First-principles data

Within r2SCAN, Bi$_{4}$O$_{4}$S$_{3}$ (space group Amm2, orthorhombic) is found to have a unit cell volume of 411.6 Å³, a number of atoms in the cell of 22 and a volume per atom of 18.71 Å³.

Within WC, ZnHfO3 (space group R-3) is found to have a cell volume (hexagonal axes) of 342.3 Å³, a number of formula units Z of 6 and a volume per atom of 11.41 Å³.

WSnS4 (space group Pmmn) was studied in rVV10, where its cell volume (12 atoms) equals 263.0 Å³.

Within PBEsol, MgZnO2 (space group Cmmm) is found to have a cell volume V of 198.2 Å³ and a number of formula units Z of 4.

Ca$_{2}$RhO$_{3}$ (space group Immm, orthorhombic) was studied in r2SCAN, where its conventional cell volume (Z = 2) equals 155.0 Å³.

Within PBEsol, K$_{3}$B$_{2}$TaNb$_{2}$O$_{12}$ (space group Amm2, orthorhombic) is found to have a volume of the unit cell (Z = 2) of 524.3 Å³.

CsIO$_{3}$ (space group R3m, rhombohedral) was studied in r2SCAN+rVV10, where its unit cell volume (hexagonal axes) equals 295.8 Å³ and its number of atoms in the cell equals 15.

FeNiSe$_{2}$ (space group P-3m1, trigonal) was studied in PBEsol, where its unit cell volume (Z = 1) equals 57.01 Å³.